Computed values

According to r2SCAN, Ti2ZnGa [No. 225] has a plasma frequency of 3.25 eV, a root mean square (RMS) electron velocity on the Fermi surface of 3.28 ×10⁵ m/s, a ρ0 × λ of 16.0 ×10⁻¹⁶ Ω m² and a spin polarization of the current of 67 %.